Computed values

We ran DFT (PBEsol) on VMn3In2C2 (P3m1) and found that its energy of formation is -0.14 eV/atom.
We ran r²SCAN+rVV10 on monoclinic Pt₂TeSe₄ (C2/m) (spin polarisation off) and found that its energy of formation is -0.35 eV/atom.
When TiTaO4 (Cmmm) is calculated with DFT (r2SCAN), the energy of formation is -3.15 eV/atom.
We ran WC on monoclinic AgCuLa₂Mg₂P₄ (Cm) (remark: doubtful: it includes the strain energy of another functional's geometry) and found that its energy of formation is -0.89 eV/atom.
We ran AM05 on WNbFe (Imma) (remark: doubtful: it includes the strain energy of another functional's geometry) and found that its energy of formation is 0.24 eV/atom.
When monoclinic AgPdSb₆ (C2/m) is calculated with r²SCAN+rVV10, the energy of formation is -0.05 eV/atom.
When Zr7RuMo8O32 (I-42m) is calculated with r²SCAN+U, the energy of formation is -2.73 eV/atom.
When CsLi2(OH)3 (P21/m) is calculated with DFT (r2SCAN), the energy of formation is -1.58 eV/atom.
We ran r²SCAN+rVV10 on trigonal PdCo₂La₆ (P3̄1m) and found that its energy of formation is -0.09 eV/atom.
When tetragonal FeAlCu₂S₄ (I4̄) is calculated with DFT (PBEsol), the energy of formation is -0.56 eV/atom.
We ran DFT (r2SCAN) on Sc4GeCBi (Cmcm) and found that its energy of formation is -0.84 eV/atom.
When tetragonal BiCa₂Ba₂SbO (I4mm) is calculated with r²SCAN+rVV10, the energy of formation is -1.86 eV/atom.
We ran DFT (r2SCAN) on monoclinic Hf₃La₂N₆ (C2/m) and found that its energy of formation is -1.73 eV/atom.
We ran PET-OMat-S (machine-learned potential) on orthorhombic InB₃N₂Sb₂ (Pmm2) (remark: doubtful: it includes the strain energy of another functional's geometry) and found that its energy of formation is 0.91 eV/atom.
We ran r²SCAN+D3 on monoclinic hexavanadium tridecaoxide (C2/m) and found that its energy of formation is -2.58 eV/atom. Experimentally, V6O13 (C2/m) has a formation enthalpy of -1062 kcal/mol, or -2.424 eV/atom (298 K).
When Ag2B2SeS3 (C2) is calculated with DFT (r2SCAN), the energy of formation is -0.28 eV/atom.
When trigonal WNaKCl₆ (P3̄1c) is calculated with r²SCAN+U+rVV10, the energy of formation is -1.55 eV/atom.
When tetragonal Sn₄Cu₂NbHf (P4mm) is calculated with DFT (r2SCAN), the energy of formation is -0.10 eV/atom.
We ran DFT (r2SCAN) on YPt3As (I4mm) and found that its energy of formation is -0.92 eV/atom.
When orthorhombic VIn₂Zn₃O₈F (Cmc2₁) is calculated with hybrid DFT (HSE06), the energy of formation is -1.83 eV/atom.
We ran DFT (PBEsol) on cubic gadolinium(III) oxide and found that its energy of formation is -3.54 eV/atom. Experiment gives it a formation enthalpy of -433.9 kcal/mol, or -3.763 eV/atom (298 K, combustion calorimetry).
We ran DFT (r2SCAN) on orthorhombic Ni₆SiB (Pmc2₁) and found that its energy of formation is -0.26 eV/atom.
When K2Gd2Sb2Se9 (C2/m) is calculated with r²SCAN+rVV10, the energy of formation is -1.20 eV/atom.
We ran hybrid DFT (HSE06) on monoclinic RhRu₅Ta₆ (C2/m) (remark: doubtful: it includes the strain energy of another functional's geometry) and found that its energy of formation is -0.56 eV/atom.
When orthorhombic Al₃Ru₆Fe₂Li (Immm) is calculated with DFT (r2SCAN), the energy of formation is -0.29 eV/atom.
When MnVO3 (Cc) is calculated with r²SCAN+U, the energy of formation is -2.27 eV/atom.
We ran hybrid DFT (HSE06) on rhombohedral lithium metaarsenate (R3c) (spin polarisation off) and found that its energy of formation is -1.46 eV/atom.
We ran BEEF-vdW on tetragonal ZnRu₃Zr₈ (P4/mmm) and found that its energy of formation is -0.37 eV/atom.
We ran r²SCAN+rVV10 on triclinic C₂₈H₃₄Cl₄Cu₂N₄O₂ (P1) and found that its energy of formation is -0.19 eV/atom.
We ran r²SCAN+rVV10 on tetragonal ordered Hg₀.₅Cd₀.₅S (P4̄m2) and found that its energy of formation is -0.49 eV/atom.
When TiTa3 (C2/m) is calculated with DFT (r2SCAN), the energy of formation is 0.03 eV/atom.
We ran DFT (LDA) on tetragonal InB₄P₄Sb (I4̄) (remark: doubtful: it includes the strain energy of another functional's geometry) and found that its energy of formation is -0.08 eV/atom.